MoRhCo [P21/m] was studied in MACE-MPA-0 (machine-learned potential), where its cell volume (6 atoms) equals 80.06 Å³.
ZrMoW4 [F-43m] was studied in DFT-PBEsol, where its cell volume V equals 414.7 Å³ and its number of formula units Z equals 4.
Y2CBr [P63/mmc] was studied in DFT-r2SCAN, where its unit cell volume (8 atoms) equals 166.1 Å³.
Within WC, L12 Ni3Sn [Pm-3m] is found to have a unit cell volume of 50.02 Å³ and a number of atoms in the cell of 4.